r²SCAN run on CaRuO3 (space group R-3c) finished: interband contribution to ε2 at 0.5 eV = 24, interband contribution to ε2 at 0.75 eV = 5.6, interband contribution to ε2 at 1 eV = 2.4, interband contribution to ε2 at 1.25 eV = 1.1, interband contribution to ε2 at 1.5 eV = 0.64, interband contribution to ε2 at 2 eV = 1.8
r²SCAN run on trigonal Ba₉Pb₃N₂ (space group P3̄m1) finished: interband contribution to ε2 at 0.5 eV = 12, interband contribution to ε2 at 0.75 eV = 12, interband contribution to ε2 at 1 eV = 12, interband contribution to ε2 at 1.25 eV = 11, interband contribution to ε2 at 1.5 eV = 11, interband contribution to ε2 at 2 eV = 19